Computed values

Ba3GaBi3 [Cmce] was studied in r2SCAN+rVV10, where its Ga-site Vzz equals -1.73 ×10²¹ V/m², its Ga quadrupolar asymmetry parameter ηQ equals 0.66, its unsigned quadrupole coupling constant (QCC) of Ga equals 7.15 MHz and its highest zero-field quadrupole resonance frequency of the Ga nuclei equals 3.82 MHz.
Within PBEsol+SOC, RhNi₂Pt₂ [No. 12] is found to have a calculated electronic band gap of 0.00 eV.
Within r2SCAN+rVV10, KIn₃S₅ [No. 155] is found to have a mean atomic volume of 27.4 Å³/atom.
Within r²SCAN, the (110) face of La₂Pd₂Al [No. 15] is found to have an electron work function of 2.33 eV.
Within r²SCAN, Y₂Mg₃Ni₂ [No. 65] is found to have a compression modulus of 56 GPa.
Within r²SCAN, Na₄Au₂BiAs [No. 38] is found to have a m*_DOS (electrons) of 0.41 m_0, an effective DOS Nc (T = 300 K) of 6.5e+18 cm^-3, a spacing of the two lowest CBs of 0.23 eV, a hole effective mass of 0.28 m_0, a valence-band density-of-states effective mass of 1.5 m_0 and a NV (300 K) of 4.7e+19 cm^-3.
Within r²SCAN, MgZnS₂ [No. 8] is found to have a position of the strongest infrared absorption band of 264 cm⁻¹, an intensity of the strongest IR band of 232 km/mol, a total intensity of the IR-active modes of 1330 km/mol and a max. polar LO freq. of 418 cm⁻¹.
TaRuCoPt [No. 47] was studied in HSE, where its calculated electronic band gap equals 0.00 eV.
Within r2SCAN shifted to the HSE06 gap, RbCuO [No. 139] is found to have a refractive index at 589 nm (E ⊥ c) of 1.99 and a refractive index for 589 nm light polarised parallel to the c-axis of 1.84.
CaLaPt₂Ga₂ [No. 164] was studied in r²SCAN, where its ρλ along the worst axis equals 20.6 ×10⁻¹⁶ Ω m².
Zn2NiMn3O8 [C2/m] was studied in r2SCAN+U, where its Curie temperature equals 128 K, its mean-field ordering temperature equals 208 K, its ΘCW equals 156 K, its width of the magnon spectrum equals 49 meV, its spin-wave stiffness equals 61 meV Å² and its micromagnetic exchange constant equals 1.5 pJ/m.
C₁₂H₈Br₂S [No. 7] was studied in r2SCAN+rVV10, where its ΔHf equals 0.08 eV per atom.